formula, space group, theory, result
NbWCSi, "R3m, rhombohedral", GGA-PBEsol, cell volume (hexagonal axes) 160.8 Å³; number of atoms in the cell 12; volume per atom 13.40 Å³
CuRu, P4/mmm, PET-OMat-S (machine-learned potential), conventional cell volume 26.10 Å³; number of formula units Z 1
VCl3, C2/m, DFT-LDA, unit cell volume 323.9 Å³; number of formula units Z 4
AlPbS₂F, "P4/mmm, tetragonal", revPBE, unit cell volume 91.57 Å³; number of formula units Z 1